Calculated properties

According to r2SCAN+D3(BJ)-ATM, TaTe4 (tantalum tetratelluride) in P4/mcc has a unit cell volume (10 atoms) of 296.0 Å³ and a volume per atom of 29.60 Å³.
According to r2SCAN, CsTi2TaS6 in P-62m has a unit cell volume of 792.3 Å³, a number of atoms in the cell of 30 and a volume per atom of 26.41 Å³.
According to PBEsol, AuCu6 in R-3m has a unit cell volume (hexagonal axes) of 259.9 Å³ and a number of formula units Z of 3.
According to r2SCAN, Ti4InC in Cmcm has a unit cell volume (Z = 4) of 378.5 Å³ and a volume per atom of 15.77 Å³.
According to WC, CaCo2N2 in I4/mcm has a unit cell volume of 269.6 Å³ and a number of formula units Z of 4.
At the r2SCAN+rVV10 level, Pb7SnTe8 in Fm-3m shows a unit cell volume (64 atoms) of 2168 Å³.
According to rev-vdW-DF2, HgI2 (mercuric iodide) in Cmc2_1 has a unit cell volume (Z = 4) of 480.2 Å³.
At the PBEsol+D3 level, NaSrSb in P6_3/mmc shows a unit cell volume of 183.2 Å³ and a number of atoms in the cell of 6.
At the PBE level, Ga3PSb2 in Imm2 shows a unit cell volume of 319.4 Å³, a number of formula units Z of 2 and a volume per atom of 26.62 Å³.
According to LDA, AgAuSSe in R3m has a unit cell volume (hexagonal axes) of 271.1 Å³, a number of atoms in the cell of 12 and a volume per atom of 22.60 Å³.
According to PBE, Rb3AuTe2 in R-3c has a unit cell volume (hexagonal axes, 36 atoms) of 1718 Å³.
At the PET-MAD-S 1.6 (machine-learned potential) level, BaMg2P2 in I4/mmm shows a unit cell volume of 241.6 Å³ and a number of formula units Z of 2.
At the PBEsol level, LaY4P5 in Immm shows a unit cell volume of 458.8 Å³ and a number of atoms in the cell of 20.
According to LAK, Y4SnGeSe2 in P2/m has a unit cell volume of 218.0 Å³ and a number of atoms in the cell of 8.
According to PBE, Tb3Ta2B10 in P6/mmm has a unit cell volume of 161.5 Å³, a number of atoms in the cell of 15 and a volume per atom of 10.77 Å³.
At the EAM (force field) level, TiAgAl in P6_3/mmc shows a unit cell volume (6 atoms) of 108.0 Å³.
According to LDA, SrMgSn3 in I-4m2 has a unit cell volume of 278.7 Å³, a number of atoms in the cell of 10 and a volume per atom of 27.87 Å³.
At the r2SCAN level, TiMnAu6 in C2/m shows a unit cell volume (16 atoms) of 271.5 Å³.
According to PET-OMat-S (machine-learned potential), In4P2AsSb in P3m1 has a unit cell volume of 237.2 Å³, a number of formula units Z of 1 and a volume per atom of 29.66 Å³.
According to r2SCAN+rVV10, RbHgAs in P6_3/mmc has a unit cell volume (Z = 2) of 188.3 Å³.
According to PBEsol, MoNiCuAl in P4mm has a unit cell volume of 50.44 Å³, a number of atoms in the cell of 4 and a volume per atom of 12.61 Å³.
At the LDA level, Pd3Pt3Si2 in Pmmm shows a unit cell volume of 111.3 Å³, a number of formula units Z of 1 and a volume per atom of 13.91 Å³.
According to r2SCAN, SnMoO4 in I4_1md has a unit cell volume (24 atoms) of 282.5 Å³.
According to r2SCAN+SOC, Hf2N (dihafnium nitride) in P4_2/mnm has a unit cell volume (6 atoms) of 91.95 Å³.